Calculated properties

r2SCAN+rVV10 predicts that Li2NiC [P6/mmm] has a density of 3.00 g/cm³, a cohesive energy of 3.81 eV/atom and a states at Fermi level of 0.26 per eV per atom.
r²SCAN gives KLaCdO₃ [R3m] a density of 5.26 g/cm³, an energy above competing phases of 32 meV/atom and a cohesive energy of 4.69 eV/atom.
As measured, BaWO4 (I41/a) has a density of 6.4 g/cm³ (tetragonal) and a = 5.612, c = 12.706 Å (scheelite). GGA-PBEsol predicts that scheelite-type BaWO₄ has a density of 6.481 g/cm³, a mean distance to the nearest neighbour of 1.948 Å, a lattice constant a of 5.614 Å, a lattice constant c of 12.53 Å and a mean distance from the Ba site to its 8 nearest neighbours of 2.732 Å.
As measured, Mg3As2 (phase not stated) has a density of 3.148 g/cm³ (298 K, cubic). r2SCAN+rVV10 gives beta-Mg₃As₂ a density of 3.52 g/cm³, an energy above competing phases of 20 meV/atom and a cohesive energy of 3.07 eV/atom.
r²SCAN predicts that HoRhSn [P6̄2m] has a density of 10.36 g/cm³, an energy above competing phases of -90 meV/atom and a states at Fermi level of 0.58 per eV per atom.
r²SCAN predicts that Li₂MnTeSe [P4₂mc] has a density of 3.90 g/cm³, an energy above competing phases of 70 meV/atom and a cohesive energy of 3.26 eV/atom.
r²SCAN gives SrRhPt₂Si₂ [Cmmm] a density of 10.27 g/cm³, an energy above competing phases of 12 meV/atom, a cohesive energy of 5.59 eV/atom and a states at Fermi level of 0.44 per eV per atom.
r2SCAN+rVV10 predicts that Bi₂Mn₂Te₅ [P3̄m1] has a density of 7.10 g/cm³, an energy above competing phases of 23 meV/atom and a cohesive energy of 3.10 eV/atom.
r2SCAN+rVV10 gives Sc₇NCl₁₂ [R3̄] a density of 3.02 g/cm³, a cohesive energy of 4.81 eV/atom and a states at Fermi level of 0.179 per eV per atom.
r2SCAN+rVV10 gives Rb₃AuCl₂ [P6₃/mcm] a density of 3.97 g/cm³, an energy above competing phases of 60 meV/atom and a cohesive energy of 3.04 eV/atom.
r²SCAN gives Sr₄FeSe₅ [C2/m] a density of 4.57 g/cm³, an energy above competing phases of 90 meV/atom and a cohesive energy of 4.34 eV/atom.
GGA-PBE gives Li₂WO₄ [I4̄2d] a density of 4.75 g/cm³, an energy above competing phases of -45 meV/atom and a cohesive energy of 5.72 eV/atom.
r²SCAN gives Ti₃Cu₂As₄ [P3̄m1] a density of 6.29 g/cm³, an energy above competing phases of 14 meV/atom, a cohesive energy of 4.39 eV/atom and a states at Fermi level of 0.37 per eV per atom.
r²SCAN gives ZrOsSi [P-62m] a density of 10.75 g/cm³, a cohesive energy of 7.06 eV/atom and a states at Fermi level of 0.44 per eV per atom.
r²SCAN predicts that LuPdAl [P-62m] has a density of 9.03 g/cm³, an energy above competing phases of 17 meV/atom, a cohesive energy of 4.91 eV/atom and a states at Fermi level of 0.57 per eV per atom.
r2SCAN+rVV10 predicts that Na2SnSe2S [Cc] has a density of 3.80 g/cm³, an energy above competing phases of 37 meV/atom and a cohesive energy of 3.30 eV/atom.